LaMg3As3 (R3m)
functional: r2SCAN with spin-orbit coupling
r²SCAN spin-splitting energy ΔE at the VBM: 10 meV
Rashba spin-orbit coupling strength at the top of the valence band in r2SCAN: 0.17 eV Å
r2SCAN share of the spin texture along one axis near the VBM: 50 %
r²SCAN-calculated overall uniaxial share of spin polarisation at the valence band edge: 50 %
spin splitting at the bottom of the conduction band with the r2SCAN meta-GGA: 0.000 meV

monoclinic CsGe$_{2}$Br$_{5}$ (Cm)
functional: r2SCAN with spin-orbit coupling
r²SCAN spin-splitting energy ΔE at the VBM: 16 meV
Rashba spin-orbit coupling strength at the top of the valence band in r2SCAN: 0.28 eV Å
r2SCAN share of the spin texture along one axis near the VBM: 94 %
r²SCAN-calculated overall uniaxial share of spin polarisation at the valence band edge: 77 %
spin splitting at the bottom of the conduction band with the r2SCAN meta-GGA: 4 meV

tetragonal PbTeO$_{3}$
functional: r2SCAN with spin-orbit coupling
r²SCAN spin-splitting energy ΔE at the VBM: 24 meV
Rashba spin-orbit coupling strength at the top of the valence band in r2SCAN: 0.18 eV Å
r2SCAN share of the spin texture along one axis near the VBM: 87 %
r²SCAN-calculated overall uniaxial share of spin polarisation at the valence band edge: 45 %
spin splitting at the bottom of the conduction band with the r2SCAN meta-GGA: 65 meV

orthorhombic CsBiF$_{4}$ (Cmc2$_{1}$)
functional: r2SCAN with spin-orbit coupling
r²SCAN spin-splitting energy ΔE at the VBM: 3 meV
Rashba spin-orbit coupling strength at the top of the valence band in r2SCAN: 0.12 eV Å
r2SCAN share of the spin texture along one axis near the VBM: 100 %
r²SCAN-calculated overall uniaxial share of spin polarisation at the valence band edge: 100 %
spin splitting at the bottom of the conduction band with the r2SCAN meta-GGA: 104 meV

tetragonal TlS (I4/mcm)
functional: r2SCAN with spin-orbit coupling
r²SCAN spin-splitting energy ΔE at the VBM: 0.000 meV
Rashba spin-orbit coupling strength at the top of the valence band in r2SCAN: 0.00 eV Å
spin splitting at the bottom of the conduction band with the r2SCAN meta-GGA: 0.000 meV
Rashba parameter at the conduction band minimum (r2SCAN): 0.00 eV Å
valence-band-edge valley splitting calculated with r²SCAN: 0.000 meV

orthorhombic Hf$_{3}$Pd$_{4}$Bi$_{4}$ (Amm2)
functional: r2SCAN with spin-orbit coupling
r²SCAN spin-splitting energy ΔE at the VBM: 34 meV
Rashba spin-orbit coupling strength at the top of the valence band in r2SCAN: 0.33 eV Å
r2SCAN share of the spin texture along one axis near the VBM: 55 %
spin splitting at the bottom of the conduction band with the r2SCAN meta-GGA: 19 meV
Rashba parameter at the conduction band minimum (r2SCAN): 0.67 eV Å

tetragonal Cs$_{3}$Pb$_{2}$F$_{11}$ (I4/mmm)
functional: r2SCAN with spin-orbit coupling
r²SCAN spin-splitting energy ΔE at the VBM: 0.000 meV
Rashba spin-orbit coupling strength at the top of the valence band in r2SCAN: 0.00 eV Å
spin splitting at the bottom of the conduction band with the r2SCAN meta-GGA: 0.000 meV
Rashba parameter at the conduction band minimum (r2SCAN): 0.00 eV Å
valence-band-edge valley splitting calculated with r²SCAN: 0.000 meV

KBiP2S6 (P21)
functional: r2SCAN with spin-orbit coupling
r²SCAN spin-splitting energy ΔE at the VBM: 3 meV
Rashba spin-orbit coupling strength at the top of the valence band in r2SCAN: 0.08 eV Å
r2SCAN share of the spin texture along one axis near the VBM: 94 %
r²SCAN-calculated overall uniaxial share of spin polarisation at the valence band edge: 94 %
spin splitting at the bottom of the conduction band with the r2SCAN meta-GGA: 133 meV